DFT results

Task: estimate the PBE result for Fe7Co in Cmmm.
Answer: total magnetic moment 17.86 μB/formula unit